Formula	Space group	System	Theory	out-of-plane strain normal to (0001) [%]
ordered PtS0.75Se1.25	P3m1	+2% (0001) biaxial strain	r2SCAN+D3(BJ)	-4.314
CaGe2P2	R-3m	+1.6% biaxial strain in the (0001) plane	r²SCAN	-1.021